| Crystal | Symmetry | Functional | Result |
|---|---|---|---|
| NiHf2S4 | C2/m | r2SCAN | conventional cell volume 252.4 Å³; number of atoms in the cell 14 |
| rhombohedral Ge4TeSe3 | R3m, No. 160 | r2SCAN+rVV10 | cell volume (hexagonal axes) 586.6 Å³; number of atoms in the cell 24; volume per atom 24.44 Å³ |
| MgHgSe2 | I-42d | PBEsol | unit cell volume 438.7 Å³; number of formula units Z 4; volume per atom 27.42 Å³ |
| orthorhombic Ti6W3Co2Ni | Cmmm, No. 65 | EAM (force field) | volume of the conventional unit cell 375.3 Å³; number of formula units Z 2 |